DFT results

At the r²SCAN level, ZrCo2In (Immm) (remark: another spin order may be lower) shows a net magnetic moment per f.u. of 1.18 Bohr magnetons. According to HSEsol, TiZrCaSrN4 (#99) has a net magnetic moment per f.u. of 0.00 Bohr magnetons. At the HSE06 level, SrGaSn (P63mc) shows a net magnetic moment per f.u. of 0.00 Bohr magnetons. According to r²SCAN, PuPa2Rb3O9 (#164) has a net magnetic moment per f.u. of 3.0 Bohr magnetons. At the r²SCAN level, SnNiCu2S4 (#82) (remark: other calculations of this phase find no net moment) shows a net magnetic moment per f.u. of 1.89 Bohr magnetons. At the r2SCAN+rVV10 level, WO7N2 (#81) shows a net magnetic moment per f.u. of 0.00 Bohr magnetons. According to r²SCAN, NaMgF3 (P4/mbm) has a net magnetic moment per f.u. of 0.00 Bohr magnetons. At the r2SCAN+U level, clinopyroxene CoCaSi2O6 shows a net magnetic moment per f.u. of 0.00 Bohr magnetons. According to r2SCAN+U, Fe2MgO4 (#63) has a net magnetic moment per f.u. of 0.00 Bohr magnetons. According to r²SCAN, Ir3Rb2O8 (#166) (remark: the magnetic order is undecided) has a net magnetic moment per f.u. of 0.00 Bohr magnetons. At the PBE+U level, HfNi2BaO6 (#167) (remark: another spin order may be lower) shows a net magnetic moment per f.u. of 2.0 Bohr magnetons. According to HSE06, τ-AlMn (remark: other calculations of this phase find no net moment) has a net magnetic moment per f.u. of 3.67 Bohr magnetons.